Q: What does DFT-r2SCAN give for HoNi4Al in Cmmm?
A: The ρ$_{calc}$ is 8.64 g/cm3, the formation energy ΔE$_{cp}$ relative to the most competing phases is -22 meV per atom and the N(E$_{F}$) is 0.48 per eV per atom.

Q: What does r2SCAN+U give for Ca(VO)$_{2}$(PO$_{4}$)$_{2}$ in Fdd2, #43?
A: The ρ$_{calc}$ is 3.63 g/cm3 and the formation energy ΔE$_{cp}$ relative to the most competing phases is -18 meV per atom.

Q: What does DFT-r2SCAN give for amorphous Fe79B14Si7 (remark: a learned potential made the glass)?
A: The density d is 7.20 g/cm3.

Task: estimate the DFT-r2SCAN result for intermetallic MnCoGa in I4mm, #107.
Answer: ρ$_{calc}$ 7.94 g/cm3, formation energy ΔE$_{cp}$ relative to the most competing phases -6 meV per atom, cohesion energy 3.85 eV atom⁻¹ and N(E$_{F}$) 0.17 per eV per atom

Q: What does DFT-r2SCAN give for hafnium niobium vanadium nitride (HfNbV$_{2}$N$_{4}$) in P4/mmm, #123?
A: The ρ$_{calc}$ is 8.608 g/cm3, the average distance from each atom to its closest neighbor is 2.157 Å, the unit-cell edge length a is 3.083 Å, the lattice constant c is 8.715 Å and the average Hf-site bond length (6 nearest neighbors) is 2.181 Å.

Task: estimate the DFT-r2SCAN result for zinc germanide (ZnGe$_{2}$) in Cmcm, #63.
Answer: ρ$_{calc}$ 5.51 g/cm3, formation energy ΔE$_{cp}$ relative to the most competing phases 167 meV per atom, cohesion energy 2.91 eV atom⁻¹ and N(E$_{F}$) 0.21 per eV per atom

Task: estimate the DFT-r2SCAN result for Sc4C in P-3m1 (remark: elastically unstable).
Answer: ρ$_{calc}$ 3.03 g/cm3

Q: What does DFT-r2SCAN give for Y7In3N2 in Cmmm?
A: The ρ$_{calc}$ is 5.93 g/cm3, the formation energy ΔE$_{cp}$ relative to the most competing phases is 39 meV per atom, the cohesion energy is 4.85 eV atom⁻¹ and the N(E$_{F}$) is 0.39 per eV per atom.

Q: What does DFT-r2SCAN give for AlGe3N5 in P63mc?
A: The ρ$_{calc}$ is 5.29 g/cm3, the formation energy ΔE$_{cp}$ relative to the most competing phases is 97 meV per atom and the cohesion energy is 4.74 eV atom⁻¹.

Task: estimate the DFT-r2SCAN result for Sc$_{2}$TiCN$_{2}$ in I4/mmm, #139.
Answer: ρ$_{calc}$ 4.49 g/cm3, formation energy ΔE$_{cp}$ relative to the most competing phases 74 meV per atom, cohesion energy 6.69 eV atom⁻¹ and N(E$_{F}$) 0.05 per eV per atom

Q: What does vdW-DF-cx give for LiBa2Cu in P63/mmc?
A: The ρ$_{calc}$ is 3.91 g/cm3 and the N(E$_{F}$) is 0.50 per eV per atom.

Task: estimate the DFT-r2SCAN result for calcium nickel gold arsenide (CaNiAu$_{5}$As$_{3}$) in Pm, #6.
Answer: ρ$_{calc}$ 11.50 g/cm3, formation energy ΔE$_{cp}$ relative to the most competing phases 124 meV per atom and N(E$_{F}$) 0.33 per eV per atom